DFT results

## MoWS₂Te₂ (No. 160)
rev-vdW-DF2 results
volume of the unit cell (hexagonal axes, 18 atoms): 387.9 Å³
volume per atom: 21.55 Å³

## Pt₃Ru₃GdAs₄ (No. 187)
PBE+U results
unit-cell volume: 182.1 Å³
number of formula units Z: 1
volume per atom: 16.55 Å³

## wurtzite-derived ZnSiN₂
PBE results
unit-cell volume (Z = 4): 169.1 Å³

## Al2SbCl (R-3m)
PET-OMat-S (machine-learned potential) results
conventional cell volume (hexagonal axes): 298.1 Å³
number of formula units Z: 3

## Tl₄SbBr₇ (No. 12)
r2SCAN+rVV10 results
conventional cell volume (Z = 2): 844.8 Å³

## CsICl₂ (No. 166)
PBE results
unit cell volume (hexagonal axes, 12 atoms): 453.6 Å³

## thiourea (CH₄N₂S) phase VI (No. 62)
HSE06+D3 results
volume of the conventional unit cell (96 atoms): 1027 Å³
volume per atom: 10.70 Å³

## C₂I₄O₂Pt₂ (No. 15)
r2SCAN+rVV10 results
unit cell volume (Z = 4): 1126 Å³